{"formula": "Ge5Sb27Te56S12 glass", "xc": "r²SCAN with HSE06's shift", "remark": "a learned potential made the glass", "refractive index (1550 nm)": 4.561}
{"formula": "Sn6Ge30As5Te59 glass", "xc": "r²SCAN with HSE06's shift", "remark": "a learned potential made the glass", "refractive index (1550 nm)": 4.664}
{"formula": "Sb56Te19S25 glass", "xc": "r²SCAN with HSE06's shift", "remark": "a learned potential made the glass", "refractive index (1550 nm)": 4.840}
{"formula": "Ge30Se30S40 glass", "xc": "r²SCAN with HSE06's shift", "remark": "a learned potential made the glass", "refractive index (1550 nm)": 2.199}
{"formula": "Ge12Si28Sb14Se46 glass", "xc": "r²SCAN with HSE06's shift", "remark": "a learned potential made the glass", "refractive index (1550 nm)": 2.927}
{"formula": "Ge30Te54Se16 glass", "xc": "r²SCAN with HSE06's shift", "remark": "a learned potential made the glass", "refractive index (1550 nm)": 3.918}
{"formula": "Ge42Si14Te27Se17 glass", "xc": "r²SCAN with HSE06's shift", "remark": "a learned potential made the glass", "refractive index (1550 nm)": 3.895}
{"formula": "Ga23Te7Se70 glass", "xc": "r²SCAN with HSE06's shift", "remark": "a learned potential made the glass", "refractive index (1550 nm)": 3.007}
{"formula": "Ge40Sb21Te39 glass", "xc": "r²SCAN with HSE06's shift", "remark": "a learned potential made the glass", "refractive index (1550 nm)": 4.880}
{"formula": "Ge26As19Sb14Se41 glass", "xc": "r²SCAN with HSE06's shift", "remark": "a learned potential made the glass", "refractive index (1550 nm)": 3.800}
{"formula": "amorphous As22Te66Se12", "xc": "r²SCAN with HSE06's shift", "remark": "a learned potential made the glass", "refractive index (1550 nm)": 4.481}
{"formula": "P12Se88 glass", "xc": "r²SCAN with HSE06's shift", "remark": "a learned potential made the glass", "refractive index (1550 nm)": 2.663}